DFT results

[DFT (r2SCAN)] Sc5As4Te (Immm), interstitial Cl: Cl binding energy (one added atom) = -1.84 eV, excess volume of the cell with one added Cl atom over the pristine cell = 30.1 Å^3, change in total magnetization of the cell upon insertion of one Cl atom = 0.00 μ_B
[r2SCAN+rVV10] C14H15N5O (P-1, triclinic): principal component of the electric field gradient at the oxygen site = -14.9 ×10²¹ V/m², electric field gradient asymmetry η at the oxygen nucleus = 0.28, O quadrupolar coupling magnitude = 9.23 MHz, highest ν_NQR(O) = 2.73 MHz
[r2SCAN+rVV10] RbNaAgAs (P2_1/m, monoclinic): energy above the convex hull = 26 meV per atom, cohesive energy of the solid = 2.48 eV/atom, ρ_calc = 4.42 g/cc
[r2SCAN+rVV10] GdNpCl6 (C2, monoclinic): formation enthalpy = -2.51 eV/atom
[DFT (r2SCAN)] Ho6Ni2Sn (Immm, orthorhombic): K0 = 62 GPa
[DFT (r2SCAN)] La4Pt3 (R-3c, rhombohedral): K0 = 61 GPa
[hybrid DFT (HSE06)] double perovskite La2MgGeO6: net magnetic moment μ = 0.00 μ_B/atom
[DFT (r2SCAN)] KC3O4N3 (C2/m, monoclinic): stiffness coefficient c11 = 53.7 GPa, stiffness coefficient c12 = 18.6 GPa, stiffness coefficient c13 = 22.7 GPa, stiffness coefficient c22 = 83.2 GPa, stiffness coefficient c23 = 9.3 GPa, stiffness coefficient c33 = 18.8 GPa